Computed values

GGA-PBEsol run on Na4SrCaV8O24 (P422, no. 89) finished: conventional cell volume (38 atoms) = 543.4 Å³, volume per atom = 14.30 Å³
r²SCAN run on Sc3As2S (P-3m1) finished: conventional cell volume (6 atoms) = 117.6 Å³
r²SCAN run on K2InCr2HfSe8 (C2/m, no. 12) finished: conventional cell volume (Z = 4) = 1373 Å³
r²SCAN+rVV10 run on Y2C3Sb (Cm, no. 8) finished: conventional cell volume (Z = 20) = 2179 Å³
r²SCAN run on BaIn2(P2O7)2 (C2/c, no. 15) finished: conventional cell volume (84 atoms) = 1127 Å³, volume per atom = 13.42 Å³
SevenNet-0 (machine-learned potential) run on HfZn3Al2Ga (C2/m) finished: conventional cell volume (14 atoms) = 256.8 Å³
GGA-PBEsol run on TaW (P2/m, no. 10) finished: conventional cell volume = 132.1 Å³, number of atoms in the cell = 8, volume per atom = 16.52 Å³
r²SCAN run on Ga3NPAs (P3m1) finished: conventional cell volume (Z = 1) = 108.0 Å³, volume per atom = 18.00 Å³
r²SCAN run on Nb4CdGaC2 (P-6m2, no. 187) finished: conventional cell volume = 121.2 Å³, number of formula units Z = 1
r²SCAN+rVV10 run on HgGeTe (P3m1, no. 156) finished: conventional cell volume = 82.28 Å³, number of atoms in the cell = 3
PET-OMat-S (machine-learned potential) run on C4SiGe5 (Cm, no. 8) finished: conventional cell volume = 276.8 Å³, number of formula units Z = 2
rVV10 run on SnPb2O4 (P1) finished: conventional cell volume = 257.5 Å³, number of atoms in the cell = 14